{"formula": "Ni6InP (nickel indium phosphide)", "sg": "R-3m", "xc": "DFT-r2SCAN", "net moment m per formula unit [μ_B]": 0.00}
{"formula": "Pd4Sn intermetallic", "sg": "I4/m", "xc": "DFT-r2SCAN", "net moment m per formula unit [μ_B]": 0.00}
{"formula": "Cs4Cu2BiP (cesium copper bismuth phosphide)", "sg": "Amm2", "xc": "DFT-r2SCAN", "net moment m per formula unit [μ_B]": 0.00}
{"formula": "Cd2Ca2As2Te", "sg": "R-3m", "xc": "HSE06+D3", "net moment m per formula unit [μ_B]": 0.00}
{"formula": "Ca(OH)I", "sg": "Pnma", "xc": "r2SCAN+rVV10", "net moment m per formula unit [μ_B]": 0.00}
{"formula": "Mn2FeGe3 (manganese iron germanide)", "sg": "Cmmm", "xc": "DFT (LDA)", "net moment m per formula unit [μ_B]": 4.83}
{"formula": "RePt3 intermetallic", "sg": "P6_3/mmc", "xc": "DFT-r2SCAN", "net moment m per formula unit [μ_B]": 0.00}
{"formula": "MnNiSn intermetallic", "sg": "F-43m", "xc": "PBEsol+SOC", "net moment m per formula unit [μ_B]": 3.21}
{"formula": "TiVPd2Si2 (titanium vanadium palladium silicide)", "sg": "Pmn2_1", "xc": "DFT-r2SCAN", "remark": "the magnetic order is undecided", "net moment m per formula unit [μ_B]": 1.06}
{"formula": "Ba2FeTaO6 (barium iron tantalum oxide)", "sg": "Fm-3m", "xc": "PBEsol+U+SOC", "remark": "not the ground state", "net moment m per formula unit [μ_B]": 5.00}
{"formula": "MnGaAl intermetallic", "sg": "I4mm", "xc": "DFT-r2SCAN", "net moment m per formula unit [μ_B]": 3.0}
{"formula": "TiV2Cr intermetallic", "sg": "P4/mmm", "xc": "DFT-r2SCAN", "net moment m per formula unit [μ_B]": 1.69}
{"formula": "Ba2CoPdN (barium cobalt palladium nitride)", "sg": "P4/mmm", "xc": "DFT-r2SCAN", "net moment m per formula unit [μ_B]": 0.00}
{"formula": "Mg4Hg3P2 (magnesium mercury phosphide)", "sg": "P-3m1", "xc": "DFT-PBEsol", "net moment m per formula unit [μ_B]": 0.00}
{"formula": "SeO2", "sg": "P4_2/mbc", "xc": "HSE06+D3", "net moment m per formula unit [μ_B]": 0.00}
{"formula": "Ta2Co3Ga intermetallic", "sg": "P6_3/mmc", "xc": "DFT-PBE", "net moment m per formula unit [μ_B]": 0.00}
{"formula": "Os3Mn3Si2P", "sg": "P-62m", "xc": "DFT-r2SCAN", "net moment m per formula unit [μ_B]": 12.49}
{"formula": "GdLuAl4 intermetallic", "sg": "F-43m", "xc": "DFT-r2SCAN", "net moment m per formula unit [μ_B]": 7.9}
{"formula": "Mn2Sr2P2NH", "sg": "Cmcm", "xc": "DFT-r2SCAN", "net moment m per formula unit [μ_B]": 0.00}
{"formula": "Na3NiO2 (sodium nickel oxide)", "sg": "P4_2/mnm", "xc": "rSCAN", "remark": "another spin order may be lower", "net moment m per formula unit [μ_B]": 1.00}
{"formula": "Nb5Cu4Si4 (niobium copper silicide)", "sg": "I4/m", "xc": "DFT-r2SCAN", "net moment m per formula unit [μ_B]": 0.00}
{"formula": "Ba2MnTiS6 (barium manganese titanium sulfide)", "sg": "R-3m", "xc": "DFT-r2SCAN", "net moment m per formula unit [μ_B]": 0.00}
{"formula": "PtCu7", "sg": "Fm-3m", "xc": "DFT-r2SCAN", "net moment m per formula unit [μ_B]": 0.00}
{"formula": "Nb4Mo3Fe intermetallic", "sg": "Pmmm", "xc": "DFT-PBEsol", "net moment m per formula unit [μ_B]": 0.35}
{"formula": "YHS", "sg": "P-6m2", "xc": "r2SCAN+D4", "net moment m per formula unit [μ_B]": 0.00}
{"formula": "Ti3Rh2", "sg": "P4/mmm", "xc": "DFT-r2SCAN", "net moment m per formula unit [μ_B]": 0.00}
{"formula": "K2ScPuS4 (potassium scandium plutonium sulfide)", "sg": "P2/m", "xc": "r2SCAN+rVV10", "net moment m per formula unit [μ_B]": 0.00}
{"formula": "Ba2SrIrO6 (barium strontium iridium oxide)", "sg": "Fm-3m", "xc": "MS2", "remark": "other calculations of this phase find no net moment", "net moment m per formula unit [μ_B]": 3.00}
{"formula": "CsPtPb", "sg": "F-43m", "xc": "DFT-r2SCAN", "net moment m per formula unit [μ_B]": 0.00}
{"formula": "InS (indium sulfide)", "sg": "Pnnm", "xc": "DFT-r2SCAN", "net moment m per formula unit [μ_B]": 0.00}
{"formula": "BaCaZn2O4 (barium calcium zinc oxide)", "sg": "Cm", "xc": "DFT-r2SCAN", "net moment m per formula unit [μ_B]": 0.00}
{"formula": "Th6Cs7ICl30", "sg": "R-3", "xc": "r2SCAN+rVV10", "net moment m per formula unit [μ_B]": 0.00}